Computed values

Calculations on a Tb_{Mg} center in Mg4Te3S in #31 (at (0.23, 0.68, 0.0) on the 4b Wyckoff position) with r2SCAN+rVV10 with HSE06 band edges (remark: further charges may be stable) yield a unpaired electrons outside 4f shells (charge +1) of 0.00 and a unpaired electrons outside 4f shells (charge 0) of 1.
Calculations on a Sm antisite on the Pt site in BaSm2PtO5 in P4/mbm with r2SCAN with HSE06 band edges yield a unpaired electrons outside 4f shells (charge +1) of 0.00, a unpaired electrons outside 4f shells (charge 0) of 1 and a unpaired electrons outside 4f shells (charge -1) of 0.00.
Calculations on a Dy_{Zn} center in ZnP2S6 in #15 with r2SCAN with HSE06 band edges yield a unpaired electrons outside 4f shells (charge +1) of 0.00, a unpaired electrons outside 4f shells (charge 0) of 1 and a unpaired electrons outside 4f shells (charge -1) of 0.00.